Na3Cr2ZrTe6 (space group C2/m)
functional: r²SCAN+rVV10
volume: 27.1 Å³/atom

cubic Ba₄Sb₃ (space group No. 220), Mössbauer hyperfine parameters of 121Sb
functional: r²SCAN+rVV10
isomer shift against InSb (Sb): 0.75 mm/s
quadrupole coupling (Sb): -0.95 mm/s
field gradient Vzz (Sb): 2.17 ×10²¹ V/m²
field gradient's asymmetry (Sb): 0.00

tetragonal BCuS₂ (space group No. 122), neutral vacant S site (Va_S), sulfur-rich environment
functional: r²SCAN
remark: ends as Cu on S's site beside a vacancy of Cu
unrelaxed formation energy: 4.52 eV
change of net moment: 0.0 μB

B2 RuZr (space group No. 221), hole transport
functional: r²SCAN with spin–orbit coupling
remark: The undoped crystal's own electrons and holes change the coefficient by 10 μV/K or more up to 10²¹ per cm³ at 300 K, up to 10²¹ at 600 K and up to 10²¹ at 900 K, and the second set's often at heavier doping and lower temperature too. Those values hang on the overlap, and on giving electrons and holes the same relaxation time. HSE06 gives these bands no gap
Seebeck coefficient at 900 K (doping 1e+18 per cm³): 8 μV/K
Seebeck coefficient at 900 K (doping 1e+19 per cm³): 8 μV/K
Seebeck coefficient at 900 K (doping 1e+20 per cm³): 9 μV/K
Seebeck coefficient at 900 K (doping 1e+21 per cm³): 11 μV/K

Bi2GaTaO7 (space group Imma)
functional: r²SCAN
mean Bader basin volume (Bi): 17.0 Å³
mean Bader basin volume (Ga): 7.4 Å³
mean Bader basin volume (Ta): 9.0 Å³
mean Bader basin volume (O): 13.0 Å³

ferrite (Fe), (1 1 0) slab
functional: r²SCAN
surface energy: 2.52 J/m2
observed: Fe (Im-3m): mean surface energy 2 J/m²

monoclinic CY (space group No. 12)
functional: r²SCAN with the coupling to phonons
Sommerfeld coefficient γ in r2SCAN, with any correction for spin-orbit coupling: 4.71 mJ/(mol K²)

monoclinic GeO₅Sc₂ (space group No. 15), uniaxial strain ∥ [010]: +1%
functional: GGA-PBEsol
remark: doubtful
hole mass (harmonic mean over directions): 2.688 m_e

SiGe (Ge content 9.375%)–SiGe (Ge content 37.5%) heterointerface, strained to Si (001)
functional: HSE06 with spin–orbit coupling
electron barrier from the first layer into the second: 0.101 eV
hole barrier from the first layer into the second: -0.291 eV
calculated first layer's gap: 1.046 eV
calculated second layer's gap: 0.856 eV

Co2Mn3O8 (space group Pmn21), (110) surface, ending in O over Mn (out of MnO), O (out of MnO2), MnO (out of MnO2), O (out of MnO), O and MnO, from the bulk band edges
functional: HSE
surface electron affinity: 4.67 eV

triclinic C₁₉H₁₅N₃ (space group No. 2)
functional: r²SCAN+rVV10
mean Bader charge (C): 0.11 e
mean Bader charge (H): 0.06 e
mean Bader charge (N): -0.99 e

monoclinic MgNSc₃ (space group No. 6)
functional: r²SCAN
electrons outside the atoms per formula unit: 0.13

orthorhombic CdHg₂S₃ (space group No. 36), for T = 300 K
functional: r²SCAN+rVV10
lattice thermal conductivity (a): 0.51 W/(m K)
lattice thermal conductivity (b): 0.50 W/(m K)
lattice thermal conductivity (c): 0.67 W/(m K)

Ag2PbThBr8 (space group P-1)
functional: r²SCAN+rVV10
energy above hull: 60 meV/atom
cohesive energy: 3.48 eV/atom
density: 5.54 g/cm³
formation energy with spin-orbit coupling: -1.147 eV/atom

LaPt2Zn3 (space group P6/mmm), (0001) surface, ending in half a plane of Zn over LaPt2
functional: r²SCAN
outer atoms move out from slab middle (Zn): -0.14 Å

monoclinic F₈Lu₂Pb (space group No. 12)
functional: r²SCAN
nearest neighbours (Lu–F): 2.20 Å
nearest neighbours (Pb–F): 2.58 Å

triclinic BiCuMo₂O₈ (space group No. 1)
functional: HSE
calculated band gap: 1.80 eV

tetragonal BaCu₂F₂S₂Sr (space group No. 99)
functional: r²SCAN
largest shear thickness coupling k2: 0.5 %
largest clamped film e31f: 0.18 C/m²
largest harvesting figure: 0.32 GPa

triclinic FrNbO₃ (space group No. 2)
functional: r²SCAN
mean Bader basin volume (Fr): 40.5 Å³
mean Bader basin volume (Nb): 9.6 Å³
mean Bader basin volume (O): 16.4 Å³

MoB₂(101̄4) on top of TaC(100)
functional: r²SCAN+rVV10
work of separation: 2.64 J/m²
shortest distance across: 2.22 Å
contact potential: 1.08 eV

NbNi4 (space group Imma)
functional: GGA-PBEsol
bulk modulus: 231 GPa

tetragonal Co₂FeIr (space group No. 123)
functional: r²SCAN
interband ε2 (0.5 eV): 39
interband ε2 (0.75 eV): 36
interband ε2 (1 eV): 39
interband ε2 (1.25 eV): 41
interband ε2 (1.5 eV): 34
interband ε2 (2 eV): 28

tetragonal LaPt₂TiZn (space group No. 119)
functional: r²SCAN
shear modulus: 21.9 GPa
Young's modulus: 62.1 GPa
Poisson ratio: 0.42
density: 10.8 g/cm³
hydrostatic bulk modulus: 123 GPa
universal anisotropy index: 0.54

orthorhombic LiO₅TeV (space group No. 19), Mo incorporated on the vanadium sublattice (Mo_V)
functional: r²SCAN with HSE06 band edges
remark: further charges may be stable
zero phonon line (hole capture at charge 0): 2.50 eV
relaxation energy (hole capture at charge 0): 0.89 eV
mean phonon energy (hole capture at charge 0): 67 meV
classical barrier to nonradiative capture (hole capture at charge 0): 0.72 eV
emission width at 300 K (hole capture at charge 0): 0.62 eV